Simulation summary

## CaIrPtGa<sub>2</sub> (P4/nmm)
DFT-r2SCAN results
EFG V<sub>zz</sub> (Ca): 0.01 ×10²¹ V/m²

## ZnGaAlS<sub>4</sub> (I-4)
DFT-r2SCAN results
EFG V<sub>zz</sub> (Zn): 1.20 ×10²¹ V/m²
EFG asymmetry parameter η at the Zn site: 0.00
Zn quadrupolar coupling constant C<sub>Q</sub> (absolute value): 3.54 MHz
Zn NQR frequency ν<sub>NQR</sub> (highest line): 1.06 MHz
EFG V<sub>zz</sub> (Ga): -0.64 ×10²¹ V/m²
EFG asymmetry parameter η at the Ga site: 0.00

## K<sub>2</sub>Hg<sub>2</sub>Br<sub>5</sub> (C2/m)
r2SCAN+rVV10 results
EFG V<sub>zz</sub> (K): 0.82 ×10²¹ V/m²
EFG asymmetry parameter η at the K site: 0.77
K quadrupolar coupling constant C<sub>Q</sub> (absolute value): 1.19 MHz
K NQR frequency ν<sub>NQR</sub> (highest line): 0.653 MHz

## CaBe<sub>2</sub>As<sub>2</sub> (P-3m1)
DFT-r2SCAN results
EFG V<sub>zz</sub> (Ca): -0.71 ×10²¹ V/m²
EFG asymmetry parameter η at the Ca site: 0.00
Ca quadrupolar coupling constant C<sub>Q</sub> (absolute value): 0.701 MHz
Ca NQR frequency ν<sub>NQR</sub> (highest line): 0.150 MHz
EFG V<sub>zz</sub> (Be): 0.047 ×10²¹ V/m²
EFG asymmetry parameter η at the Be site: 0.00

## RbCoBr3 (P63/mmc)
r2SCAN+U+rVV10 results
EFG V<sub>zz</sub> (Rb): 1.59 ×10²¹ V/m²
EFG asymmetry parameter η at the Rb site: 0.00
Rb quadrupolar coupling constant C<sub>Q</sub> (absolute value): 5.14 MHz
Rb NQR frequency ν<sub>NQR</sub> (highest line): 2.57 MHz
EFG V<sub>zz</sub> (Co): 8.13 ×10²¹ V/m²
EFG asymmetry parameter η at the Co site: 0.00

## CaRhB (P4/nmm)
r2SCAN+rVV10 results
EFG V<sub>zz</sub> (B): 0.76 ×10²¹ V/m²
EFG asymmetry parameter η at the B site: 0.00
B quadrupolar coupling constant C<sub>Q</sub> (absolute value): 0.747 MHz
B NQR frequency ν<sub>NQR</sub> (highest line): 0.373 MHz

## C<sub>11</sub>H<sub>11</sub>FO<sub>2</sub> (P2<sub>1</sub>)
r2SCAN+rVV10 results
EFG V<sub>zz</sub> (F): 27.4 ×10²¹ V/m²
EFG asymmetry parameter η at the F site: 0.14

## Sr<sub>4</sub>RhZn<sub>3</sub> (Pmm2)
DFT-r2SCAN results
EFG V<sub>zz</sub> (Rh): 3.55 ×10²¹ V/m²
EFG asymmetry parameter η at the Rh site: 0.30